| Compound | Space group | Functional | Result |
|---|---|---|---|
| monoclinic Br4I2K2Te | C2/m, #12 | DFT-PBEsol | unit cell volume 650.5 Å³; number of atoms in the cell 18 |
| CuCrV3O10 | C2/m | PBE+U | unit cell volume (60 atoms) 745.2 Å³; volume per atom 12.42 Å³ |
| Pb2CdS2Se | P-3m1 | PET-OMat-S (machine-learned potential) | unit cell volume (Z = 1) 154.5 Å³ |
| monoclinic BiLaS3 | P21/m, #11 | DFT-r2SCAN | unit cell volume (Z = 4) 528.2 Å³ |